Computed values

β-boron oxide (Cmc2<sub>1</sub>, no. 36) by HSE -> conventional cell volume 148.6 Å³, number of atoms in the cell 20, volume per atom 7.430 Å³
Cs<sub>2</sub>CaMnBr<sub>6</sub> (P-3m1, no. 164) by r2SCAN+U+rVV10 -> conventional cell volume (Z = 1) 341.0 Å³, volume per atom 34.10 Å³
Cd4P2I3 (Pbca) by r2SCAN+rVV10 -> conventional cell volume 2073 Å³, number of atoms in the cell 72
InGa5BAs7 (R3m) by PET-OMAD-S (machine-learned potential) -> conventional cell volume (hexagonal axes) 929.5 Å³, number of atoms in the cell 42